Hf6MnSi2 (P-62m, #189) by r²SCAN → unit cell volume (9 atoms) 170.4 Å³, volume per atom 18.93 Å³
La2Ru3CoGa4 (P-4m2, #115) by PET-OMat-S (machine-learned potential) → volume of the unit cell 188.6 Å³, number of formula units Z 1